Within r2SCAN with HSE06 band edges, an O vacancy defect (Vac(O)) in BaZn3Sn4O12 in Im-3 (remark: further charges may be stable) is found to have a (0/2+) thermodynamic transition level above the valence band edge of 2.64 eV and a (0/2+) thermodynamic transition level below the conduction band edge of 0.31 eV.
Conduction electrons in ordered Ba0.8Sr0.2O in I4/m was studied in HSE06 + SOC, where its 900 K Seebeck coefficient when doped to 1e+18 carriers per cubic centimeter equals -657 μV K⁻¹, its 900 K Seebeck coefficient when doped to 1e+19 carriers per cubic centimeter equals -459 μV K⁻¹, its 900 K Seebeck coefficient when doped to 1e+20 carriers per cubic centimeter equals -264 μV K⁻¹ and its 900 K Seebeck coefficient when doped to 1e+21 carriers per cubic centimeter equals -94 μV K⁻¹.
GeSe2 in I-42d (+1.5% biaxial strain in the (110) plane) was studied in r2SCAN (remark: without LO-TO splitting), where its ω_max(Γ) equals 292 cm-1.
Within r2SCAN+rVV10, C10H17N3PbS2 in P-1 is found to have a number of electrons in occupied 2p states per N atom of 3.8, a band center ε_2p − E_VBM of occupied N states of -6.18 eV, a number of electrons in occupied 1s states per H atom of 0.6, a band center ε_1s − E_VBM of occupied H states of -6.95 eV, a number of electrons in occupied 6s states per Pb atom of 1.9 and a band center ε_6s − E_VBM of occupied Pb states of -6.91 eV.